{"compound": "W₂Fe₃Si", "space_group": "P6₃/mmc", "method": "r2SCAN", "self-consistent r2SCAN anisotropy field [T]": -37.4, "magnetic hardness parameter κ (self-consistent r2SCAN)": 0.00, "(BH)max upper limit (r2SCAN, self-consistent) [kJ/m³]": 0, "magnetization μ_0M (r2SCAN) [T]": 1.13}